{"compound": "delafossite copper aluminum oxide", "space_group": "R-3m", "method": "MACE-MPA-0+D3(BJ) (machine-learned potential)", "unit cell volume (hexagonal axes, 12 atoms) [Å³]": 120.8}